DFT results

Li4GeO4 in Cmcm was studied in hybrid DFT (HSE06), where its cell volume V equals 342.4 Å³, its number of atoms in the cell equals 36 and its volume per atom equals 9.510 Å³.
TiN in P-62m was studied in DFT (PBEsol), where its unit cell volume equals 61.60 Å³ and its number of atoms in the cell equals 6.
Within DFT (r2SCAN), Zn8MgCa3 in R3m is found to have a unit-cell volume (hexagonal axes) of 675.0 Å³ and a number of formula units Z of 3.
Within DFT (r2SCAN), HgAg2GeS4 in I-42m is found to have a unit cell volume of 370.4 Å³ and a number of atoms in the cell of 16.
InV3N in Pm-3m was studied in DFT (r2SCAN), where its unit cell volume equals 67.45 Å³ and its number of atoms in the cell equals 5.
Zn2CdO3 in Cmc21 was studied in DFT (r2SCAN), where its unit cell volume equals 314.9 Å³, its number of atoms in the cell equals 24 and its volume per atom equals 13.12 Å³.
CeB2C in Pmma was studied in DFT (r2SCAN), where its unit cell volume (Z = 2) equals 94.32 Å³.
Al2GaPdIr2Ta3 in Amm2 was studied in DFT (LDA), where its unit cell volume equals 272.9 Å³ and its number of formula units Z equals 2.
alpha-SnO in P4/nmm was studied in DFT (PBEsol), where its conventional cell volume equals 68.84 Å³ and its number of atoms in the cell equals 4.
Within r2SCAN+rVV10, AsTeO4Br in P21/m is found to have a unit cell volume (14 atoms) of 241.6 Å³.
Cu2HfSc3 in P4mm was studied in DFT (r2SCAN), where its volume of the conventional unit cell equals 115.9 Å³ and its number of atoms in the cell equals 6.
Within DFT (r2SCAN), In9Rh2Cs in P6/mmm is found to have a unit cell volume of 302.5 Å³ and a number of formula units Z of 1.